Computed values

[PBEsol+DMFT at 600 K, paramagnetic, with an assumed rate for phonons] Na2Ni2Co3AlO12 [#157], double counting: following, bands: pbesol, kelvin: 600: DMFT resistivity in the paramagnetic state at 600 K = 962 μΩ·cm, DMFT thermopower in the paramagnetic state at 600 K = 53 uV/K